First-principles data

We ran DFT-r2SCAN on ScPdPtAg intermetallic in #47 and found that its distance to the convex hull is 33 meV per atom, its atomisation energy per atom is 4.96 eV/atom, its DOS(E<sub>F</sub>) is 0.15 per eV per atom, its unrenormalized Sommerfeld coefficient γ<sub>0</sub> is 1.44 mJ/(mol K²), its theoretical density is 11.58 g/cm³ and its E<sub>form</sub> (SOC) is -0.775 eV/atom. We ran DFT-r2SCAN on SrZnSi in P63/mmc and found that its distance to the convex hull is 13 meV per atom, its atomisation energy per atom is 3.15 eV/atom, its DOS(E<sub>F</sub>) is 0.26 per eV per atom, its unrenormalized Sommerfeld coefficient γ<sub>0</sub> is 1.86 mJ/(mol K²) and its theoretical density is 4.19 g/cm³. In experiments on SrZnSi (Ni2In type, P63/mmc), the density is 4.13 g/cm³ (direct density measurement). When La4InCl5 in C2/m is calculated with r2SCAN+rVV10, the distance to the convex hull is 102 meV per atom, the atomisation energy per atom is 4.59 eV/atom, the DOS(E<sub>F</sub>) is 0.10 per eV per atom, the unrenormalized Sommerfeld coefficient γ<sub>0</sub> is 2.3 mJ/(mol K²) and the theoretical density is 4.61 g/cm³. We ran DFT-r2SCAN on the iron rhodium nitride Fe<sub>7</sub>RhN<sub>2</sub> in #225 and found that its distance to the convex hull is 36 meV per atom, its atomisation energy per atom is 4.86 eV/atom, its DOS(E<sub>F</sub>) is 0.56 per eV per atom, its unrenormalized Sommerfeld coefficient γ<sub>0</sub> is 13.2 mJ/(mol K²) and its theoretical density is 7.82 g/cm³.